Calculated properties

Q: What does hybrid DFT (HSE06) give for monoclinic NpCe2Tl2S6 (C2/m)?
A: The calculated smallest direct band-gap energy Eg,dir is 2.10 eV.

Q: What does DFT (r2SCAN) give for Sc4SbSe2 (Cmcm)?
A: The reflectivity (450 nm) is 28 %, the reflectivity (550 nm) is 42 %, the reflectivity (633 nm) is 46 % and the reflectivity (650 nm) is 46 %.

Q: What does r²SCAN+rVV10 shifted to the HSE06 gap give for orthorhombic (NH4)2Cd3(SO4)3(OH)2·2H2O (Cmc21)?
A: The na(589 nm) is 1.64, the nb(589 nm) is 1.63 and the refractive index nc at 589 nm is 1.62.

Task: estimate the DFT (PBEsol) result for tetragonal GaFeMn2 (P4/mmm).
Answer: K0 188 GPa

Task: estimate the DFT (r2SCAN) result for tetragonal Zn3Au4CuSr2 (P-4m2).
Answer: ρλ product along the least favorable axis 20.5 ×10⁻¹⁶ Ω m²

Q: What does r²SCAN with spin–orbit coupling give for holes in AgVOF4 (P21/c) (remark: The holes are so heavy that they may hop rather than move in bands, which the calculation assumes)?
A: The Seebeck coefficient (1e+18 cm⁻³ doping, 600 K) is 789 μV K⁻¹, the Seebeck coefficient (1e+19 cm⁻³ doping, 600 K) is 590 μV K⁻¹, the Seebeck coefficient (1e+20 cm⁻³ doping, 600 K) is 392 μV K⁻¹ and the Seebeck coefficient (1e+21 cm⁻³ doping, 600 K) is 191 μV K⁻¹.

Q: What does hybrid DFT (HSE06) give for HfV2C2 (R-3m)?
A: The enthalpy of formation is -0.68 eV/atom.

Task: estimate the DFT (r2SCAN) result for rhombohedral SnRh2Ba (R-3m).
Answer: G 28.1 GPa, Young's modulus 73.7 GPa, negative ratio of transverse to axial strain 0.31, density ρ 7.57 g/cm^3, bulk modulus under hydrostatic loading 60.5 GPa and elastic anisotropy (universal index) 2.1

Q: What does DFT (r2SCAN) give for monoclinic PdMgBi2O6 (P21/c) (remark: without LO-TO splitting)?
A: The highest optical phonon frequency at Γ is 606 cm⁻¹.

Task: estimate the DFT (r2SCAN) result for cubic Co25Ta4 (I-43m).
Answer: density ρ 10.83 g/cm^3, atomization energy per atom 5.22 eV/atom and density of states at the Fermi level 0.76 per eV per atom

Q: What does DFT (PBEsol) give for cubic AgMg3(221) surface (Pm-3m)?
A: The work function Φ is 3.69 eV.

Task: estimate the r²SCAN with spin–orbit coupling result for n-type carriers in tetragonal CuYOS (P4/nmm).
Answer: Seebeck coefficient (1e+18 cm⁻³ doping, 300 K) -372 μV K⁻¹, Seebeck coefficient (1e+19 cm⁻³ doping, 300 K) -186 μV K⁻¹ and Seebeck coefficient (1e+20 cm⁻³ doping, 300 K) -59 μV K⁻¹